Calculated properties

When LiRhPd2Bi2 in P3m1 is calculated with DFT-PBE, the magnetic moment is 0.00 μB/formula unit. We ran r2SCAN+rVV10 on tetragonal MgHg2In6P5S4 in I-4m2 and found that its total spin moment is 0.00 μB/formula unit. When ZnAl10O16 in R3m is calculated with r2SCAN+rVV10, the total spin moment per formula unit is 0.00 μB. We ran r2SCAN+rVV10 on cubic BaScO3 in Pm-3m and found that its magnetic moment per formula unit is 1.0 μB.